First-principles data

Task: estimate the DFT-r2SCAN result for Pt15Mn [Pm-3m].
Answer: volume of the conventional unit cell 247.5 Å³ and number of atoms in the cell 16

Q: What does DFT-PBEsol give for Hg2Zr2Hf2C3 [P-3m1]?
A: The volume of the conventional unit cell is 139.9 Å³ and the number of atoms in the cell is 9.

Q: What does DFT-HSE06 give for monocelsian (Al2BaSi2O8)?
A: The volume of the conventional unit cell is 1485 Å³, the number of formula units Z is 8 and the volume per atom is 14.28 Å³.

Q: What does DFT-r2SCAN give for SnGaPt4Y4 [P4/m]?
A: The volume of the conventional unit cell is 215.4 Å³, the number of atoms in the cell is 10 and the volume per atom is 21.54 Å³.

Task: estimate the DFT-r2SCAN result for SrLi6ON2 [R3m].
Answer: volume of the conventional unit cell (hexagonal axes, Z = 6) 613.8 Å³ and volume per atom 10.23 Å³

Task: estimate the PBEsol+D3(BJ) result for MgGeO3 ilmenite.
Answer: volume of the conventional unit cell (hexagonal axes) 294.8 Å³ and number of atoms in the cell 30

Q: What does r²SCAN+rVV10 give for NiRb2Br6 [P2_1/m]?
A: The volume of the conventional unit cell is 611.6 Å³, the number of atoms in the cell is 18 and the volume per atom is 33.98 Å³.

Q: What does GFN1-xTB (tight binding) give for Sn3Si2 [R-3m]?
A: The volume of the conventional unit cell (hexagonal axes) is 859.2 Å³ and the number of formula units Z is 6.

Q: What does PET-OMat-S (machine-learned potential) give for Hg2STe [P3m1]?
A: The volume of the conventional unit cell is 382.2 Å³ and the number of formula units Z is 3.

Q: What does DFT-r2SCAN give for Hf13Mo3N16 [Cmmm]?
A: The volume of the conventional unit cell (128 atoms) is 1628 Å³ and the volume per atom is 12.72 Å³.

Q: What does DFT-r2SCAN give for RhMg2B6 [Pbam]?
A: The volume of the conventional unit cell (36 atoms) is 335.5 Å³.

Task: estimate the DFT-HSE06 result for Sn2GePb5 [Cmm2].
Answer: volume of the conventional unit cell (16 atoms) 599.4 Å³ and volume per atom 37.46 Å³

Task: estimate the PET-OMAD-S (machine-learned potential) result for In3La [Pm-3m].
Answer: volume of the conventional unit cell 103.9 Å³ and number of atoms in the cell 4

Task: estimate the r²SCAN+U result for CrMn2O4 [P-1].
Answer: volume of the conventional unit cell (Z = 4) 306.9 Å³

Task: estimate the LAK result for InGaAsSb [Pmm2].
Answer: volume of the conventional unit cell (4 atoms) 121.5 Å³

Q: What does DFT-r2SCAN give for TiZr3O8 [Ia-3]?
A: The volume of the conventional unit cell is 1051 Å³, the number of formula units Z is 8 and the volume per atom is 10.95 Å³.

Task: estimate the MACE-MPA-0 (machine-learned potential) result for NbSi [Cmmm].
Answer: volume of the conventional unit cell (4 atoms) 63.24 Å³

Q: What does PBE+U give for Gd2AlGe6 [C2/m]?
A: The volume of the conventional unit cell is 753.1 Å³ and the number of formula units Z is 4.

Q: What does PBE+U give for Gd2Au2Sn [P4/mbm]?
A: The volume of the conventional unit cell (Z = 2) is 246.0 Å³.

Task: estimate the DFT-PBEsol result for HfPd2Ge2 [I4/mmm].
Answer: volume of the conventional unit cell 164.9 Å³ and number of atoms in the cell 10

Q: What does DFT-PBEsol give for VCaAsO6 [P312]?
A: The volume of the conventional unit cell is 105.8 Å³, the number of formula units Z is 1 and the volume per atom is 11.75 Å³.

Q: What does PET-OMat-S (machine-learned potential) give for ScLiCs2Cl6 [P-3m1]?
A: The volume of the conventional unit cell (Z = 1) is 302.1 Å³.

Q: What does PET-MAD-S 1.6 (machine-learned potential) give for Pd2ScMg2 [C2/m]?
A: The volume of the conventional unit cell (Z = 2) is 176.3 Å³ and the volume per atom is 17.63 Å³.

Task: estimate the DFT-r2SCAN result for Sc3ON [Fddd].
Answer: volume of the conventional unit cell (80 atoms) 1103 Å³